YGaSe$_{3}$ (yttrium gallium selenide) (P3m1)
functional: PBE+D3(BJ)
unit cell volume: 130.7 Å³
number of formula units Z: 1
volume per atom: 26.14 Å³

Cs2Fe4Sb3P (Amm2)
functional: PBEsol
unit cell volume (20 atoms): 467.9 Å³
volume per atom: 23.40 Å³

KBa$_{2}$Nb$_{3}$O$_{10}$ (potassium barium niobium oxide) (Amm2)
functional: r2SCAN
unit cell volume: 487.0 Å³
number of formula units Z: 2
volume per atom: 15.22 Å³

Y11In6Si4 (I4/mmm)
functional: r2SCAN
unit cell volume (84 atoms): 2142 Å³
volume per atom: 25.50 Å³

Mg2Cd2HgSe5 (Imm2)
functional: r2SCAN+rVV10
unit cell volume: 550.2 Å³
number of formula units Z: 2

Sr$_{2}$GeS$_{3}$ (C2/c)
functional: BLYP
unit cell volume (Z = 4): 666.3 Å³

Pu$_{2}$O(PO$_{4}$)$_{2}$ (C222$_{1}$)
functional: r2SCAN+U
unit cell volume (52 atoms): 796.6 Å³
volume per atom: 15.32 Å³

Sn3Ge2As2Te5 (P3m1)
functional: rev-vdW-DF2
unit cell volume (Z = 1): 345.0 Å³

ScMo$_{5}$ intermetallic (P4/mmm)
functional: PET-OMAD-S (machine-learned potential)
unit cell volume (Z = 1): 96.05 Å³

ZnSiN2 (I-42d)
functional: r2SCAN+rVV10
unit cell volume (Z = 4): 162.7 Å³

K$_{2}$C$_{6}$Te (P$\bar{3}$m1)
functional: r2SCAN+rVV10
unit cell volume (9 atoms): 160.5 Å³

AlAsS4 (I-4)
functional: r2SCAN+D4
unit cell volume: 281.8 Å³
number of formula units Z: 2

TaCo$_{2}$ intermetallic (Fd$\bar{3}$m)
functional: PET-OMat-S (machine-learned potential)
unit cell volume: 303.1 Å³
number of atoms in the cell: 24

LiAuCl$_{2}$ (lithium gold chloride) (P4/mmm)
functional: PBEsol
unit cell volume (4 atoms): 70.31 Å³

HfPtGa intermetallic (P$\bar{6}$m2)
functional: r2SCAN+SOC
unit cell volume: 50.91 Å³
number of formula units Z: 1

Ti$_{2}$S$_{3}$Se (P3m1)
functional: vdW-DF2
unit cell volume: 131.9 Å³
number of atoms in the cell: 6
volume per atom: 21.99 Å³